DFT-r2SCAN run on triclinic BaBe5P4 in P-1, #2 finished: energy above competing phases = 35 meV/atom
DFT-r2SCAN run on tetragonal AlAu5Zn4 in P4/mmm, #123 (remark: with spin-orbit coupling) finished: energy above competing phases = 36 meV/atom
DFT-r2SCAN run on Y2BeSi2 in Amm2 finished: energy above competing phases = 24 meV/atom, states at Fermi level = 0.31 per eV per atom